First-principles data

Calculations on monoclinic Na2HfTe2S (space group C2/m, no. 12) with r2SCAN+rVV10 yield an electrons per atom (filled shells, Hf 5d) of 2.6, an electrons per atom (filled shells, Te 5s) of 1.8, a band centre from the valence band top (filled shells, Te 5s) of -10.52 eV, an electrons per atom (filled shells, Te 5p) of 4.8, a band centre from the valence band top (filled shells, Te 5p) of -1.99 eV and an electrons per atom (filled shells, S 3p) of 4.8. Calculations on rhombohedral Ba2Mg17 (space group R-3m, no. 166) with r2SCAN yield an electrons per atom (filled shells, Ba 5p) of 6.0 and a band centre from the Fermi level (filled shells, Ba 5p) of -13.78 eV. Calculations on tetragonal RbAuH2 (space group I4/mcm, no. 140) with r2SCAN yield an electrons per atom (filled shells, Rb 4p) of 6.0, a band centre from the valence band top (filled shells, Rb 4p) of -10.37 eV, an electrons per atom (filled shells, Au 5d) of 9.7, a band centre from the valence band top (filled shells, Au 5d) of -2.38 eV, an electrons per atom (filled shells, H 1s) of 1.4 and a band centre from the valence band top (filled shells, H 1s) of -2.78 eV. Calculations on monoclinic OsSbTe (space group P21/c, no. 14) with r2SCAN yield an electrons per atom (filled shells, Os 5d) of 7.2, a band centre from the valence band top (filled shells, Os 5d) of -2.26 eV, an electrons per atom (filled shells, Sb 5s) of 1.7, a band centre from the valence band top (filled shells, Sb 5s) of -9.21 eV, an electrons per atom (filled shells, Sb 5p) of 3.2 and a band centre from the valence band top (filled shells, Sb 5p) of -3.13 eV. With r2SCAN+rVV10, we obtain for hexagonal Rb2CdZnP2 (space group P-6m2, no. 187) an electrons per atom (filled shells, P 3p) of 4.7 and a band centre from the valence band top (filled shells, P 3p) of -2.21 eV. With r2SCAN+U, we obtain for triclinic V2O3F3 (space group P1, no. 1) an electrons per atom (filled shells, V 3d) of 2.8, a band centre from the valence band top (filled shells, V 3d) of -4.06 eV, an electrons per atom (filled shells, O 2p) of 4.6, a band centre from the valence band top (filled shells, O 2p) of -3.44 eV, an electrons per atom (filled shells, F 2p) of 5.6 and a band centre from the valence band top (filled shells, F 2p) of -4.58 eV. With r2SCAN, we obtain for LaIrAl5 (space group P4/mmm) an electrons per atom (filled shells, Al 3p) of 2.0 and a band centre from the Fermi level (filled shells, Al 3p) of -3.33 eV. With r2SCAN, we obtain for monoclinic TiTa (space group P21/m, no. 11) an electrons per atom (filled shells, Ti 3d) of 2.9, a band centre from the Fermi level (filled shells, Ti 3d) of -1.29 eV, an electrons per atom (filled shells, Ta 5d) of 4.1 and a band centre from the Fermi level (filled shells, Ta 5d) of -1.72 eV. With r2SCAN, we obtain for tetragonal YAg3 (space group I4/mmm, no. 139) an electrons per atom (filled shells, Y 4d) of 2.2, a band centre from the Fermi level (filled shells, Y 4d) of -2.38 eV, an electrons per atom (filled shells, Ag 4d) of 9.8 and a band centre from the Fermi level (filled shells, Ag 4d) of -5.07 eV. Calculations on monoclinic C8H6CdClN3O3S (space group P21, no. 4) with r2SCAN+rVV10 yield an electrons per atom (filled shells, N 2p) of 3.5, a band centre from the valence band top (filled shells, N 2p) of -4.85 eV, an electrons per atom (filled shells, H 1s) of 0.7, a band centre from the valence band top (filled shells, H 1s) of -5.88 eV, an electrons per atom (filled shells, S 3p) of 1.5 and a band centre from the valence band top (filled shells, S 3p) of -6.33 eV. With r2SCAN, we obtain for cubic CaLu2 (space group Fd-3m, no. 227) an electrons per atom (filled shells, Lu 5d) of 2.2, a band centre from the Fermi level (filled shells, Lu 5d) of -0.95 eV, an electrons per atom (filled shells, Lu 4f) of 14 and a band centre from the Fermi level (filled shells, Lu 4f) of -5.37 eV. Calculations on monoclinic MnRuSb6 (space group C2/m, no. 12) with r2SCAN+rVV10 yield an electrons per atom (filled shells, Sb 5p) of 3.3 and a band centre from the Fermi level (filled shells, Sb 5p) of -3.06 eV. With r2SCAN, we obtain for tetragonal SrIr2GaSi (space group P4/nmm, no. 129) an electrons per atom (filled shells, Ir 5d) of 8.3, a band centre from the Fermi level (filled shells, Ir 5d) of -3.05 eV, an electrons per atom (filled shells, Ga 4s) of 1.2, a band centre from the Fermi level (filled shells, Ga 4s) of -6.91 eV, an electrons per atom (filled shells, Ga 4p) of 2.1 and a band centre from the Fermi level (filled shells, Ga 4p) of -3.77 eV. Calculations on Ca2YNi6Zn9 (space group P6/mmm) with r2SCAN yield an electrons per atom (filled shells, Y 4d) of 2.5, a band centre from the Fermi level (filled shells, Y 4d) of -3.00 eV, an electrons per atom (filled shells, Ni 3d) of 9.1, a band centre from the Fermi level (filled shells, Ni 3d) of -1.91 eV, an electrons per atom (filled shells, Zn 3d) of 10 and a band centre from the Fermi level (filled shells, Zn 3d) of -7.50 eV. With r2SCAN, we obtain for cubic ScRuIrAl (space group F-43m, no. 216) an electrons per atom (filled shells, Sc 3d) of 1.9, a band centre from the Fermi level (filled shells, Sc 3d) of -2.48 eV, an electrons per atom (filled shells, Ru 4d) of 7.6, a band centre from the Fermi level (filled shells, Ru 4d) of -1.74 eV, an electrons per atom (filled shells, Ir 5d) of 8.1 and a band centre from the Fermi level (filled shells, Ir 5d) of -2.61 eV. Calculations on Sr2PtCuIn4 (space group Amm2) with r2SCAN yield an electrons per atom (filled shells, Pt 5d) of 9.2, a band centre from the Fermi level (filled shells, Pt 5d) of -3.23 eV, an electrons per atom (filled shells, Cu 3d) of 9.7, a band centre from the Fermi level (filled shells, Cu 3d) of -3.17 eV, an electrons per atom (filled shells, In 5s) of 1.3 and a band centre from the Fermi level (filled shells, In 5s) of -5.54 eV.